Calculated properties

Compound & Space group & Method & Result \\
\hline
Si$_2$O$_3$Cl$_2$ & R-3 & r2SCAN+D4 & ρ$_{calc}$ 2.12 g/cm3; energy relative to competing phases 33 meV atom⁻¹ \\
LaAuAl$_3$ & I4mm & r²SCAN & ρ$_{calc}$ 6.64 g/cm3; energy relative to competing phases -49 meV atom⁻¹; cohesion energy 4.35 eV/atom; DOS at E$_F$ 0.24 per eV per atom \\